First-principles data

dielectric-dependent PBE0 run on amorphous Si0.8P0.2O2.1/GaAs (remark: a learned potential made the glass; this method failed its lab check) finished: calculated gate dielectric bandgap = 9.227 eV
r2SCAN meta-GGA run on ordered Zn0.5Hg0.5S (space group Pmn21), -1.5% equibiaxial strain in (001) finished: lowest zone-centre optic mode frequency (negative when imaginary) = 16.42 cm^-1
r2SCAN+rVV10 run on Zr2NiTe4 (space group Cm) finished: bulk modulus K = 56 GPa
HSEsol run on tristrontium dibismuthide (Sr3Bi2) (space group P-3m1), (11-20) face, 5.6 Å thick layer finished: E_vac − E_CBM = 2.66 eV
r2SCAN meta-GGA run on YPdPb (space group P-62m) finished: Y 4d projected DOS at the Fermi level (states/eV per Y atom) = 0.39, Pd 4d projected DOS at the Fermi level (states/eV per Pd atom) = 0.11, Pb 6s projected DOS at the Fermi level (states/eV per Pb atom) = 0.032, Pb 6p projected DOS at the Fermi level (states/eV per Pb atom) = 0.23
GGA-PBEsol run on SnPb2S2Se (space group P1), P_Se (next to 3 Pb and 3 Sn), site fraction 1/6 finished: substitutional energy = 1.21 eV
GGA-PBEsol run on Ga4CoIr2 (space group R-3m), neutral Co_Ga (13-fold site), 28-site supercell, all Δμ = 0 relative to the elemental phases finished: ΔEf = 1.33 eV
LAK run on AlIrTiCa (space group P4/nmm) (remark: doubtful: the average over energy may be far from the value at the Fermi level itself, and can even change the other way) finished: D(E) averaged from about 0.2 eV below to about 0.2 eV above EF = 0.157 states/eV per atom